DFT results

GGA-PBEsol gives trigonal ordered Cs3TeSe0.5S0.5 (#143) (remark: without LO-TO splitting) a top zone-centre optical mode of 362 cm⁻¹.
PET-OMat-S (machine-learned potential) predicts that AlB2-type CrB2 (ε_biax = +1.5% in the (0001) plane) (remark: without LO-TO splitting) has a top zone-centre optical mode of 844 cm⁻¹.
PET-OMAD-S (machine-learned potential) gives orthorhombic HgBa2P2 (#36) (remark: without LO-TO splitting) a top zone-centre optical mode of 234 cm⁻¹.
r²SCAN predicts that trigonal Be2MgAs2 (#164) (remark: without LO-TO splitting) has a top zone-centre optical mode of 486 cm⁻¹.
GGA-PBEsol predicts that tetragonal IrS2 (#136) (remark: without LO-TO splitting) has a top zone-centre optical mode of 487 cm⁻¹.
HSE06 gives D022 Al3Hf (remark: without LO-TO splitting) a top zone-centre optical mode of 333 cm⁻¹.
r²SCAN gives monoclinic Nb2InO6 (#12) (remark: has imaginary modes; without LO-TO splitting) a top zone-centre optical mode of 705 cm⁻¹.
r²SCAN predicts that trigonal VInCaF6 (#149) (remark: without LO-TO splitting) has a top zone-centre optical mode of 500 cm⁻¹.
r²SCAN predicts that Sc2AgGa3 (Pmm2) (at 8 GPa) (remark: without LO-TO splitting) has a top zone-centre optical mode of 279 cm⁻¹.
EAM (force field) predicts that tetragonal Ni4Ta3 (#139) (remark: doubtful: it relaxed to a cell whose proportions differ from the given one's by over 8%; without LO-TO splitting) has a top zone-centre optical mode of 245 cm⁻¹.
rVV10 predicts that ZrTaSnS6 (P3m1) (at 3 GPa) (remark: without LO-TO splitting) has a top zone-centre optical mode of 364 cm⁻¹.
GGA-PBEsol gives Zr3MnAl3Si2 (P-62m) (remark: without LO-TO splitting) a top zone-centre optical mode of 386 cm⁻¹.
r²SCAN+D3(BJ) gives triclinic ordered AuPTe0.5Se1.5 (#1) (remark: without LO-TO splitting) a top zone-centre optical mode of 483 cm⁻¹.
r²SCAN predicts that trigonal TiLiKF6 (#149) (remark: without LO-TO splitting) has a top zone-centre optical mode of 608 cm⁻¹.
GGA-PBEsol predicts that triclinic RbSeO4 (#2) (remark: without LO-TO splitting) has a top zone-centre optical mode of 932 cm⁻¹.
GGA-PBEsol predicts that cubic Y3MgC (#221) (remark: without LO-TO splitting) has a top zone-centre optical mode of 246 cm⁻¹.
r²SCAN predicts that orthorhombic Ni2PtFe3 (#65) (remark: without LO-TO splitting) has a top zone-centre optical mode of 274 cm⁻¹.
r²SCAN predicts that orthorhombic Rh2TaB4 (#71) (remark: without LO-TO splitting) has a top zone-centre optical mode of 747 cm⁻¹.
GGA-PBEsol gives tetragonal Cr2W3 (#123) (remark: without LO-TO splitting) a top zone-centre optical mode of 330 cm⁻¹.
LDA gives tetragonal PbHf4Ge (#97) (remark: without LO-TO splitting) a top zone-centre optical mode of 261 cm⁻¹.
r²SCAN predicts that trigonal SnCs2As2O6 (#164) (remark: without LO-TO splitting) has a top zone-centre optical mode of 746 cm⁻¹.
GGA-PBEsol predicts that rhombohedral LaKS2 (#166) (ε_[1-100] = -1.5%, uniaxial) (remark: without LO-TO splitting) has a top zone-centre optical mode of 241 cm⁻¹.
HSE03 predicts that antiperovskite Mn4N (Pm-3m) (at 3 GPa) (remark: without LO-TO splitting) has a top zone-centre optical mode of 578 cm⁻¹.
rVV10 gives TiPt2S2Se4 (P3m1) (at 4 GPa) (remark: without LO-TO splitting) a top zone-centre optical mode of 316 cm⁻¹.
SevenNet-l3i5 (machine-learned potential) gives RbBi2NbSe6 (C2/m) (remark: without LO-TO splitting) a top zone-centre optical mode of 304 cm⁻¹.
r²SCAN+rVV10 gives hexagonal ordered Ba1.5Sr1.5BiN (#194) (remark: without LO-TO splitting) a top zone-centre optical mode of 409 cm⁻¹.
r²SCAN predicts that orthorhombic BaB4O7 (#31) (remark: without LO-TO splitting) has a top zone-centre optical mode of 1344 cm⁻¹.
GGA-PBEsol gives tetragonal ZnRuHf2 (#123) (remark: without LO-TO splitting) a top zone-centre optical mode of 178 cm⁻¹.
GGA-PBEsol predicts that Cd4MgS3Te2 (R3m) (remark: without LO-TO splitting) has a top zone-centre optical mode of 348 cm⁻¹.
SevenNet-0 (machine-learned potential) gives Ag3VS2Se2 (Cmm2) (remark: without LO-TO splitting) a top zone-centre optical mode of 387 cm⁻¹.
GGA-PBEsol gives Hf2PtSi2 (Immm) (remark: without LO-TO splitting) a top zone-centre optical mode of 485 cm⁻¹.
GGA-PBEsol predicts that orthorhombic ordered Rb0.75K0.25I (#65) (remark: without LO-TO splitting) has a top zone-centre optical mode of 103 cm⁻¹.